We ran PBE on ordered Mg0.25Zn0.75Se [Pmm2, no. 25] and found that its cell volume is 195.5 Å³ and its number of atoms in the cell is 8.
When InAuSr4N2 [Amm2, no. 38] is calculated with PBE, the cell volume (Z = 2) is 405.4 Å³.
We ran HSE06 on LiPbInO4 [Imma] and found that its cell volume (28 atoms) is 377.2 Å³.
We ran PBEsol on AuHf2N [P6_3/mmc, no. 194] and found that its cell volume is 124.2 Å³ and its number of atoms in the cell is 8.
When WPbO4 [I4_1/amd, no. 141] is calculated with r2SCAN, the cell volume (Z = 4) is 416.2 Å³ and the volume per atom is 17.34 Å³.
When K2RbP [Fm-3m, no. 225] is calculated with PBEsol, the cell volume (16 atoms) is 499.1 Å³.
We ran PET-OMAD-S (machine-learned potential) on NaAlAsI [Fmmm] and found that its cell volume is 839.4 Å³ and its number of formula units Z is 8.
We ran SCAN on V2H [C222, no. 21] and found that its cell volume is 57.82 Å³ and its number of formula units Z is 2.